r2SCAN run on KLa2Cu2As3 (P63/mmc) finished: net moment = 0.00 μB/formula unit
r2SCAN+rVV10 run on LaYB2N4 (R32) finished: net moment = 0.00 μB/formula unit
r2SCAN run on RbNdTa2O6 (P4mm) (remark: 4f moments left out) finished: net moment = 0.00 μB/formula unit
r2SCAN run on CaGa4O7 (C2/c, monoclinic) finished: net moment = 0.00 μB/formula unit
r2SCAN+U+rVV10 run on CdI2-type vanadium(II) chloride (P-3m1, trigonal) finished: net moment = 0.00 μB/formula unit
r2SCAN+rVV10 run on K2CaPbO4 (P2/m, monoclinic) finished: net moment = 0.00 μB/formula unit
rVV10 run on VHf2S3Se3 (P3m1, trigonal) (remark: another spin order may be lower) finished: net moment = 1.05 μB/formula unit
HSE06 run on SbFeO3 (R3c, rhombohedral) (remark: not the ground state) finished: net moment = 5.00 μB/formula unit
r2SCAN run on Eu3Cu2Zn2P4 (P-3m1) finished: net moment = 21.00 μB/formula unit
r2SCAN+rVV10 run on CsNaHfF6 (P6_3mc, hexagonal) finished: net moment = 0.00 μB/formula unit
r2SCAN+rVV10 run on Lu4Zr3O10SCl2 (Pm, monoclinic) finished: net moment = 0.00 μB/formula unit
PBE0 run on Mn2P2O7 (manganese pyrophosphate) (P2_1/c, monoclinic) (remark: not the ground state) finished: net moment = 10.00 μB/formula unit
r2SCAN+U run on FeGaCrO4 (P4_122, tetragonal) finished: net moment = 0.00 μB/formula unit
r2SCAN run on Li2ZnSe2 (P3m1, trigonal) finished: net moment = 0.00 μB/formula unit
PBEsol run on ReCoB (Pnma, orthorhombic) finished: net moment = 0.00 μB/formula unit
HSE06 run on Ni7Li3Cu2 (Pmm2, orthorhombic) (remark: another spin order may be lower) finished: net moment = 4.65 μB/formula unit
rVV10 run on SrMnSn (P4/nmm, tetragonal) finished: net moment = 0.00 μB/formula unit
r2SCAN+rVV10 run on EuBe8As2P4 (Immm) (remark: the magnetic order is undecided) finished: net moment = 7.00 μB/formula unit
r2SCAN run on K2Pb2Ge2O7 (P-3, trigonal) finished: net moment = 0.00 μB/formula unit
r2SCAN+rVV10 run on Mn2WO6 (P-31c, trigonal) finished: net moment = 2.00 μB/formula unit
r2SCAN run on AgCr2Se3Cl (Ima2) finished: net moment = 6.00 μB/formula unit
r2SCAN run on Sc2AuC (P6_3/mmc, hexagonal) finished: net moment = 0.00 μB/formula unit
LDA run on ZrTiVMn3 (P6_3mc, hexagonal) finished: net moment = 0.00 μB/formula unit
r2SCAN+rVV10 run on NaBa2TlPo4 (I-42m, tetragonal) finished: net moment = 0.00 μB/formula unit